Simulation summary

[HSE06+SOC] Sr3ScRhO6 (R-3c), holes: Seebeck coefficient at 300 K (doping 1e+18 per cm³) = 638 μV/K, Seebeck coefficient at 300 K (doping 1e+19 per cm³) = 441 μV/K, Seebeck coefficient at 300 K (doping 1e+20 per cm³) = 254 μV/K, Seebeck coefficient at 300 K (doping 1e+21 per cm³) = 110 μV/K
[r²SCAN+SOC] Ag3PS4 (Pmn21, orthorhombic), hole transport: Seebeck coefficient at 300 K (doping 1e+18 per cm³) = 514 μV/K, Seebeck coefficient at 300 K (doping 1e+19 per cm³) = 318 μV/K, Seebeck coefficient at 300 K (doping 1e+20 per cm³) = 142 μV/K, Seebeck coefficient at 300 K (doping 1e+21 per cm³) = 44 μV/K
[r²SCAN+SOC] rhombohedral InSe, mobile electrons: Seebeck coefficient at 300 K (doping 1e+18 per cm³) = -228 μV/K, Seebeck coefficient at 300 K (doping 1e+19 per cm³) = -79 μV/K, Seebeck coefficient at 300 K (doping 1e+20 per cm³) = -22 μV/K
[r²SCAN+SOC] lanthanum tungsten nitride (La3WN5) (I4/mcm, tetragonal), hole transport (remark: The undoped crystal's own electrons and holes change the coefficient by 10 μV/K or more up to 10¹⁸ per cm³ at 900 K, and the second set's often at heavier doping and lower temperature too. Those values hang on the gap, and on giving electrons and holes the same relaxation time. r2SCAN usually makes a gap too narrow. HSE06 gives these bands a gap of 1.57 eV): Seebeck coefficient at 300 K (doping 1e+18 per cm³) = 649 μV/K, Seebeck coefficient at 300 K (doping 1e+19 per cm³) = 452 μV/K, Seebeck coefficient at 300 K (doping 1e+20 per cm³) = 262 μV/K, Seebeck coefficient at 300 K (doping 1e+21 per cm³) = 104 μV/K
[r²SCAN+SOC] NiAs-type BaO, hole transport: Seebeck coefficient at 300 K (doping 1e+18 per cm³) = 696 μV/K, Seebeck coefficient at 300 K (doping 1e+19 per cm³) = 498 μV/K, Seebeck coefficient at 300 K (doping 1e+20 per cm³) = 305 μV/K, Seebeck coefficient at 300 K (doping 1e+21 per cm³) = 146 μV/K
[r²SCAN+SOC] gold aluminum telluride (AuAlTe2) (Pccm, orthorhombic), hole transport: Seebeck coefficient at 300 K (doping 1e+18 per cm³) = 418 μV/K, Seebeck coefficient at 300 K (doping 1e+19 per cm³) = 227 μV/K, Seebeck coefficient at 300 K (doping 1e+20 per cm³) = 82 μV/K, Seebeck coefficient at 300 K (doping 1e+21 per cm³) = 38 μV/K
[HSE06+SOC] chalcopyrite InCuTe2, mobile electrons: Seebeck coefficient at 300 K (doping 1e+18 per cm³) = -184 μV/K, Seebeck coefficient at 300 K (doping 1e+19 per cm³) = -61 μV/K, Seebeck coefficient at 300 K (doping 1e+20 per cm³) = -57 μV/K
[HSE06+SOC] Ba2NiPtO6 (P-3m1), holes: Seebeck coefficient at 300 K (doping 1e+18 per cm³) = 734 μV/K, Seebeck coefficient at 300 K (doping 1e+19 per cm³) = 536 μV/K, Seebeck coefficient at 300 K (doping 1e+20 per cm³) = 337 μV/K, Seebeck coefficient at 300 K (doping 1e+21 per cm³) = 142 μV/K